orthorhombic Ba₂Se₃Zn (Pnma, no. 62)
functional: G₀W₀@r2SCAN (with r2SCAN's spin-orbit coupling added)
computed direct bandgap E_g,dir (G0W0 with SOC): 3.10 eV
smallest vertical gap minus band gap by single-shot GW including spin-orbit effects: 0.00 eV